First-principles data

Task: estimate the DFT (r2SCAN) result for the 193Ir Mössbauer parameters of Ce2IrPdGe4 in Amm2.
Answer: isomer shift (IS) at the Ir site relative to Ir metal 0.32 mm/s

Task: estimate the DFT (r2SCAN) result for the 193Ir Mössbauer parameters of Mg4IrPt3 in P4/mmm.
Answer: isomer shift (IS) at the Ir site relative to Ir metal -0.49 mm/s

Q: What does DFT (r2SCAN) give for the 193Ir Mössbauer parameters of IrAu3Zn4 in P4/mmm?
A: The isomer shift (IS) at the Ir site relative to Ir metal is -1.26 mm/s.

Task: estimate the DFT (r2SCAN) result for the 193Ir Mössbauer parameters of IrSbAs in P2_1/c.
Answer: isomer shift (IS) at the Ir site relative to Ir metal -0.38 mm/s